Computed values

HgZn3S3Se in Amm2; PBEsol+U; volume of the unit cell 337.5 Å³; number of atoms in the cell 16; volume per atom 21.09 Å³
La4Mn6O19 in I23; r2SCAN+U; volume of the unit cell (Z = 2) 676.9 Å³
WONF in Pnma; r2SCAN+rVV10; volume of the unit cell (16 atoms) 205.9 Å³
GaAlAg2Te4 in I-4; PBEsol+D3(BJ); volume of the unit cell (16 atoms) 460.6 Å³
NbScSr4S8 in C2/m; PBE; volume of the unit cell (28 atoms) 714.6 Å³
CuNbTe2 in P63mc; rev-vdW-DF2; volume of the unit cell 185.3 Å³; number of formula units Z 2; volume per atom 23.16 Å³
SnGe3S4Se4 in P222; LDA; volume of the unit cell (12 atoms) 304.2 Å³
MgCd3S2Se2 in Cmm2; r2SCAN+D3(BJ); volume of the unit cell (16 atoms) 414.8 Å³
RuNi2Al3 in P-3m1; r2SCAN+rVV10; volume of the unit cell (6 atoms) 73.29 Å³; volume per atom 12.22 Å³
In4TeSeS2 in Pm; r2SCAN+D3(BJ); volume of the unit cell 239.2 Å³; number of formula units Z 1
SnO in Pmn21; r2SCAN+rVV10; volume of the unit cell 76.07 Å³; number of formula units Z 2
HfOS in P213; PBEsol; volume of the unit cell (Z = 4) 178.4 Å³; volume per atom 14.87 Å³